Task: estimate the SevenNet-0 (machine-learned potential) result for GaAl3Y4O12 (space group No. 2).
Answer: volume of the unit cell 214.5 Å³ and number of formula units Z 1

Task: estimate the r²SCAN result for Li7N2At (space group No. 160).
Answer: unit cell volume (hexagonal axes) 843.0 Å³ and number of atoms in the cell 60